[r²SCAN] Ge1 Mn1 V6 (#200): orbital-resolved DOS at E_F for V 3d (eV⁻¹ per V atom) = 0.75, orbital-resolved DOS at E_F for Mn 3d (eV⁻¹ per Mn atom) = 0.90, orbital-resolved DOS at E_F for Ge 4s (eV⁻¹ per Ge atom) = 0.016, orbital-resolved DOS at E_F for Ge 4p (eV⁻¹ per Ge atom) = 0.097
[r²SCAN] Mn1 Ti3 (#123): orbital-resolved DOS at E_F for Ti 3d (eV⁻¹ per Ti atom) = 0.76, orbital-resolved DOS at E_F for Mn 3d (eV⁻¹ per Mn atom) = 0.45
[r²SCAN] V2RuRh (C2/m): orbital-resolved DOS at E_F for V 3d (eV⁻¹ per V atom) = 0.54, orbital-resolved DOS at E_F for Ru 4d (eV⁻¹ per Ru atom) = 0.24, orbital-resolved DOS at E_F for Rh 4d (eV⁻¹ per Rh atom) = 0.19
[r²SCAN] Al5 Cr1 Sc1 (#123): orbital-resolved DOS at E_F for Sc 3d (eV⁻¹ per Sc atom) = 0.40, orbital-resolved DOS at E_F for Cr 3d (eV⁻¹ per Cr atom) = 0.76, orbital-resolved DOS at E_F for Al 3p (eV⁻¹ per Al atom) = 0.23